Simulation summary

CrRh$_2$Pd (R$\bar{3}$m, No. 166) by r2SCAN + spin-orbit coupling => orbital moment μ$_L$ of Rh for spins parallel to the a axis 0.013 μ_B
Pt$_3$Cu$_3$Zn$_2$ (Pmmm, No. 47) by r2SCAN meta-GGA => volume-specific absorption cross-section σ$_{abs}$/V of a small sphere in H₂O (400–700 nm) 18 μm²/μm³, volume-specific absorption cross-section σ$_{abs}$/V of a small sphere in H₂O (700–1350 nm) 4.4 μm²/μm³
Cs2CePr2Se6 (C2/m) by r2SCAN+rVV10 (remark: 4f levels left out) => energy above hull (E$_{hull}$) 38 meV/atom, ρ 4.75 g/cm^3
C$_{18}$H$_{26}$Mo$_4$N$_6$O$_{14}$ (P$\bar{1}$, No. 2) by r2SCAN+rVV10 => cell volume per atom 9.2 Å^3/atom